Simulation summary

Calculations on intermetallic NaBi2 in Fd-3m with PET-OMAD-S (machine-learned potential) yield a unit cell volume of 795.1 Å³ and a number of formula units Z of 8.

With r²SCAN, we obtain for intermetallic Fe2NiPt in I4/mmm a unit cell volume of 100.6 Å³ and a number of formula units Z of 2.